Calculated properties

LiCoTaS3 [P3m1] / r2SCAN+rVV10 / cell volume (6 atoms): 96.66 Å³
LaMgPt2Al2 [P-3m1] / r2SCAN / unit cell volume: 118.8 Å³ / number of formula units Z: 1